formula & space group & functional & computed G0W0+BSE optical gap [eV] & energy of the lowest-lying direct excitonic state at the G₀W₀+BSE level [eV] & computed exciton binding energy E$_b$ accounted for in the optical band gap [eV] \\
\hline
SrAlSiN3 & Cc & G0W0 with the Bethe-Salpeter equation (from r2SCAN) & 4.85 & 4.95 & 0.45 \\